Computed values

| Formula | Space group | Method | Result |
|---|---|---|---|
| BaAsO₂Cl | Cmcm, No. 63 | r²SCAN + spin-orbit coupling | bandgap (r2SCAN, SOC included) 3.41 eV |
| Cs₂BaNp₂S₇ | I4/mmm, No. 139 | r²SCAN+rVV10 | dNN(Np–S) 2.44 Å; dNN(Ba–S) 3.49 Å; dNN(Cs–S) 3.55 Å |